Simulation summary

When ZrSSe (R$\bar{3}$m) is calculated with HSE06+D3(BJ), the cell volume V (hexagonal axes) is 412.4 Å³ and the number of atoms in the cell is 18.

When Sc$_2$Mn$_3$ZnCd$_3$ (Cm) is calculated with SevenNet-0 (machine-learned potential), the cell volume V (Z = 2) is 310.4 Å³.

When HgBi$_2$ (Fmmm) is calculated with revPBE, the cell volume V (Z = 8) is 795.9 Å³.

When HfGeSi$_4$N$_8$ (I$\bar{4}$) is calculated with GGA-PBEsol, the cell volume V (28 atoms) is 302.1 Å³ and the volume per atom is 10.79 Å³.

When CaNiO3 (P-1) is calculated with r2SCAN+U, the cell volume V is 111.1 Å³ and the number of atoms in the cell is 10.

When KNa$_2$GaH$_6$ (Fm$\bar{3}$m) is calculated with r²SCAN, the cell volume V is 568.6 Å³, the number of formula units Z is 4 and the volume per atom is 14.22 Å³.

We ran DFT-LDA on Sr$_2$In$_6$Sn (P$\bar{3}$m1) and found that its cell volume V (Z = 1) is 239.1 Å³.

When BeSiCO (Pmm2) is calculated with MACE-MPA-0 (machine-learned potential), the cell volume V is 37.11 Å³ and the number of atoms in the cell is 4.

When MnFe$_2$N (I4/mmm) is calculated with r²SCAN, the cell volume V is 87.68 Å³ and the number of formula units Z is 2.

We ran SevenNet-l3i5+D3(BJ) (machine-learned potential) on Ag2AlGaS4 (I-4) and found that its cell volume V is 337.7 Å³ and its number of formula units Z is 2.

When CdZnS$_2$ (P3m1) is calculated with Stillinger-Weber (force field), the cell volume V is 265.8 Å³, the number of formula units Z is 3 and the volume per atom is 22.15 Å³.

We ran r²SCAN on MoCu3S4 (Ima2) and found that its cell volume V is 600.4 Å³ and its number of formula units Z is 4.

We ran r2SCAN+rVV10 on CsCl-type CsBr (Pm-3m) and found that its cell volume V (Z = 1) is 77.36 Å³.

When Ba3Ge4P6 (P21/m) is calculated with r²SCAN, the cell volume V (26 atoms) is 665.6 Å³.

We ran SG4 on Mg2AgPd3Zn2 (Fmmm) and found that its cell volume V is 476.2 Å³ and its number of atoms in the cell is 32.

When AgGaTe$_2$ (silver gallium ditelluride) (R3m) is calculated with r2SCAN+SOC, the cell volume V (hexagonal axes, Z = 3) is 376.4 Å³.